Calculated properties

1. NiSrF₆ in R3̄m, #166: DFT-r2SCAN formation energy -2.74 eV/atom
2. Ni₂Sr₆O₉ in I4/m, #87: r2SCAN+U formation energy -2.42 eV/atom
3. MgRaCl₄ in I4₁/a, #88: r2SCAN+rVV10 formation energy -2.56 eV/atom
4. MgNaGe in P4/nmm, #129: optB88-vdW formation energy -0.22 eV/atom
5. MnF₂ in Pmn2₁, #31: r2SCAN+U formation energy -2.94 eV/atom [experiment: MnF2 (P42/mnm): formation enthalpy = -189 kcal/mol (298 K)]
6. zircon-type LuAsO₄: DFT-PBE formation energy -2.28 eV/atom
7. PtGa₃ in Pm3̄n, #223: DFT-PBEsol formation energy -0.30 eV/atom
8. Co₃Li₂NaO₆ in C2/m, #12: DFT-PBEsol formation energy -1.50 eV/atom
9. SnZnPo₂ in P3m1, #156: r2SCAN+rVV10 formation energy -0.15 eV/atom
10. Rb2AlF5 in P4/mmm: DFT-HSE06 formation energy -3.37 eV/atom
11. Ca2AcP2 in I4/mmm: DFT-r2SCAN formation energy -1.33 eV/atom
12. Li3YBi2S6 in P-3m1: r2SCAN+D4 formation energy -1.29 eV/atom